Calculated properties

- SrRuO$_{4}$ (space group #141): DFT-r2SCAN electron effective mass for density of states calculations 9.5 m_e, effective density of states in the conduction band at 300 K 7.3e+20 cm^-3, CB1–CB2 separation within the CBM spin channel 0.02 eV, hole effective mass 7.1 m_e, m*$_{DOS}$,h 13 m_e, VB effective density of states at 300 K 1.2e+21 cm^-3
- Sr$_{3}$CoNbO$_{7}$ (space group #41): r2SCAN+U total magnetic moment per atom 0.00 μ_B/atom
- Hf4Al3 (space group P6/mmm): DFT-r2SCAN total e–ph coupling constant 0.20, relative contribution of the three lowest phonon branches to λ 21 %, superconducting transition temperature 0.00 K, superconducting critical temperature T$_{c}$ (anisotropic calculation) 0.00 K, γ (with electron-phonon mass enhancement) 6.5 mJ/(K² mol of formula units), Fermi-level density of states g(E$_{F}$) summed over spin 0.33 per eV per atom
- KLiTiSiO$_{5}$ (space group #129): DFT-HSE06 theoretical direct gap E$_{g}$^dir 5.29 eV
- CrAg5 (space group Cmmm): DFT (LDA) theoretical energy gap 0.00 eV
- PrCdTl (space group #194): DFT-r2SCAN elastic modulus c$_{11}$ 120 GPa, elastic modulus c$_{12}$ 38.3 GPa, elastic modulus c$_{13}$ 40.2 GPa, elastic modulus c$_{33}$ 64.6 GPa, elastic modulus c$_{44}$ 39.1 GPa
- Rb2BiIO6 (space group Fm-3m): DFT-r2SCAN (remark: doubtful: two programs disagree under PBEsol) direction-averaged hole mass m$_{h}$ (harmonic mean) 1.337 m_e
- ErAgGe (space group #189): DFT-r2SCAN electronic density of states at the Fermi level N(E$_{F}$) 0.099 per eV per atom
- ZrFeCo (space group Imma): DFT-r2SCAN d(log moment)/d(log volume) 1.38, bulk modulus −V(∂P/∂V) 147 GPa
- Ag3SiF7 (space group Cm): DFT-r2SCAN (remark: signs depend on the cell's orientation) electro-optic tensor element r$_{31}$ 3.87 pm/V, electro-optic tensor element r$_{11}$ 1.51 pm/V, electro-optic tensor element r$_{21}$ -1.30 pm/V, electro-optic tensor element r$_{23}$ 1.01 pm/V, electro-optic tensor element r$_{51}$ -0.95 pm/V, electro-optic tensor element r$_{53}$ 0.67 pm/V
- Mg$_{6}$Pd (space group #63): DFT-r2SCAN Im ε$_{inter}$ at ħω = 0.5 eV 84, Im ε$_{inter}$ at ħω = 0.75 eV 82, Im ε$_{inter}$ at ħω = 1 eV 52, Im ε$_{inter}$ at ħω = 1.25 eV 38, Im ε$_{inter}$ at ħω = 1.5 eV 26, Im ε$_{inter}$ at ħω = 2 eV 13
- rhombohedral barium metatitanate, $\mathrm{Cr_{i}}$: r2SCAN with HSE06 band edges (remark: further charges may be stable) emission linewidth at 300 K for electron capture by the +3 charge state 0.58 eV
- YTlSe$_{2}$ (space group #166): DFT-r2SCAN unit-cell parameter a 4.170 angstrom, unit-cell parameter c 23.23 angstrom, mass density 6.426 g/cc, mean NN distance 2.991 angstrom, average distance d$_{avg}$ from Y to the 6 nearest atoms 2.881 angstrom [experiment: a = 4.2, c = 23.26 Å (α-NaFeO2 type); YTlSe2 (monoclinic): density 6.34 g/cm³ (X-ray)]
- Mn$_{3}$As (space group #63): DFT-r2SCAN volume per atom 14.2 Å³ per atom
- AgTlSe (space group #62), -2.4% biaxial strain in the (010) plane: DFT-PBEsol (remark: without LO-TO splitting) top zone-centre optical mode 166 1/cm
- ordered FeSe$_{1.5}$S$_{0.5}$(100) slab (space group #6), terminated by Se over Fe, from the bulk band edges: DFT-HSE06 surface electron affinity χ 4.25 eV